Simulation summary

Crystal; Symmetry; Theory; Result
ordered TiRh2Si0.5Ge0.5; No. 65; PET-OMat-S (machine-learned potential); "unit-cell volume 226.0 Å³; number of atoms in the cell 16"
CuB2GeO6; No. 148; MACE-MPA-0 (machine-learned potential); unit-cell volume (hexagonal axes, 30 atoms) 270.9 Å³
tantalum(V) nitride; No. 63; r²SCAN+D3; "unit-cell volume 406.4 Å³; number of atoms in the cell 32; volume per atom 12.70 Å³"
MoSeTe; No. 164; rev-vdW-DF2; "unit-cell volume 275.9 Å³; number of atoms in the cell 12"